First-principles data

Within r2SCAN, Al₂Au₆Ti (space group Fmmm) is found to have a volume of 16.5 Å³ per atom.

Within MACE-MPA-0 (machine-learned potential), Ca2InSbO6 (space group C2/m) is found to have a volume of 13.1 Å³ per atom.

Hg₄NaRb (space group P6/mmm) was studied in r2SCAN, where its volume equals 30.6 Å³ per atom.

Within r²SCAN+D3(BJ), CS₂ (carbon disulphide) (space group Cmce) (at 6 GPa) is found to have a volume of 18.7 Å³ per atom.